Computed values

| compound | space group | system | theory | remark | result |
|---|---|---|---|---|---|
| amorphous SrTiO (atomic ratio Sr:Ti:O = 20:20:60) | - | C(O), mean over sites | r2SCAN meta-GGA | the same calculation in HSE06 failed its lab check; a learned potential made the glass | (2+/+) CTL above the VBM 2.13 eV; (+/0) CTL above the VBM 2.50 eV; (0/−) CTL above the VBM 2.72 eV; (−/2−) CTL above the VBM 2.60 eV; (+/−) CTL above the VBM 2.61 eV; (0/2−) CTL above the VBM 2.66 eV |
| ordered Mg₀.₇₅Zn₀.₂₅O | P-43m | Al(Zn) | r²SCAN with HSE06 band edges | further charges may be stable | (+/0) CTL above the VBM 4.33 eV; (+/0) CTL below the CBM 0.12 eV |